First-principles data

Task: estimate the the RPA on the spins' coupling (on r2SCAN+U's orbitals) result for beta-CsCoO₂.
Answer: RPA energy difference ΔE = E(AFM) − E(FM) -175 meV per magnetic atom and RPA superexchange coupling across one anion -87.4 meV